DFT results

Q: What does r2SCAN give for Co2VTa [#123]?
A: The average atomic basin volume of tantalum from Bader analysis is 14.4 Å³, the average atomic basin volume of vanadium from Bader analysis is 10.5 Å³ and the average atomic basin volume of cobalt from Bader analysis is 14.2 Å³.

Q: What does r2SCAN + SOC give for Ba3Sr2CaTe6 [C2/m]?
A: The ratio of electrical conductivity to relaxation time along the highest-conductivity axis at 900 K without doping is 0.00025 ×10¹⁸ per Ω m s, the second-largest eigenvalue of the σ/τ tensor at zero doping and 900 K is 0.00025 ×10¹⁸ per Ω m s and the lowest principal conductivity over scattering time at 900 K without doping is 0.00024 ×10¹⁸ per Ω m s.

Task: estimate the r2SCAN result for YCoC [P42/mmc] (at 600 K) (remark: metallic, and in good metals electrons carry most of the heat; the lattice part leaves out scattering by electrons, so may be too high).
Answer: lattice contribution to the thermal conductivity 17 W/mK, lattice thermal conductivity κ_l in the absence of isotopic disorder 17 W/mK, phonon thermal conductivity for a grain size of 100 nm 13 W/mK, thermal diffusivity α (lattice only) 6.6 mm²/s, constant-volume heat capacity 2.54 MJ/(m³ K) and heat-capacity-weighted anharmonic linewidth-to-frequency ratio in percent 0.76

Q: What does r2SCAN+rVV10 give for PaBa2Se2S2 [#139]?
A: The magnetic moment per atom is 0.00 Bohr magnetons per atom.

Q: What does r2SCAN give for RuPS [P21/c]?
A: The volume is 15.2 Å3/atom.

Task: estimate the r2SCAN result for Ag2Li2Cl5 [#46].
Answer: volume 23.4 Å3/atom

Task: estimate the GW (G₀W₀@r2SCAN) result for ZnCdO2 [#31].
Answer: quasiparticle residue at the top of the valence band 0.69 and QP weight at the CBM 0.76

Task: estimate the r2SCAN+U result for Fe4O5F3 [#2].
Answer: energy above hull (E_hull) 83 meV atom⁻¹ and crystal density 4.66 g cm⁻³

Task: estimate the r2SCAN result for Al2Fe3Si4 [#63].
Answer: Pugh's ratio B/G 1.53, longitudinal speed of sound 8.40 km s⁻¹, transverse sound velocity 4.96 km s⁻¹, average speed of sound 5.50 km s⁻¹, θ_D 712 K and minimum lattice thermal conductivity 1.9 W/mK

Task: estimate the r2SCAN result for CuNi4Nb [#216].
Answer: interband part of Im ε(ω) at a photon energy of 0.5 eV 111, interband part of Im ε(ω) at a photon energy of 0.75 eV 101, interband part of Im ε(ω) at a photon energy of 1 eV 48, interband part of Im ε(ω) at a photon energy of 1.25 eV 53, interband part of Im ε(ω) at a photon energy of 1.5 eV 45 and interband part of Im ε(ω) at a photon energy of 2 eV 21

Task: estimate the MS2 result for InY3O [#221] (using the Y3AlO cell parameters).
Answer: electronic density of states near the Fermi level (within about 0.2 eV) 0.562 states/eV per atom

Task: estimate the r2SCAN result for SrNbTeO6 [P-31c].
Answer: magnetic moment per atom 0.00 Bohr magnetons per atom